DFT results

With HSE06, we obtain for ZnCdSr<sub>2</sub>O<sub>2</sub>S<sub>2</sub> (P3m1) a cell volume of 163.8 Å³, a number of formula units Z of 1 and a volume per atom of 20.47 Å³.
Calculations on Au<sub>2</sub>RbKO<sub>4</sub> (Amm2) with PBEsol yield a cell volume of 327.8 Å³ and a number of formula units Z of 2.
Calculations on Cd<sub>6</sub>S<sub>5</sub>Te (P1) with BLYP+D3 yield a cell volume (12 atoms) of 325.2 Å³.
With r2SCAN+U, we obtain for Sr2FeSiO6 (Fm-3m) a cell volume (40 atoms) of 439.2 Å³.
Calculations on SnYSr<sub>2</sub>O<sub>6</sub> (P2<sub>1</sub>/c) with r2SCAN yield a cell volume of 290.4 Å³ and a number of atoms in the cell of 20.
Calculations on CoTe (R3m) with r2SCAN yield a cell volume (hexagonal axes, Z = 9) of 344.9 Å³.
With PBEsol, we obtain for Sn<sub>3</sub>N<sub>4</sub> (R-3m) a cell volume (hexagonal axes) of 272.4 Å³ and a number of atoms in the cell of 21.
With Stillinger-Weber (force field), we obtain for wurtzite CdTe (P63mc) a cell volume (4 atoms) of 137.7 Å³.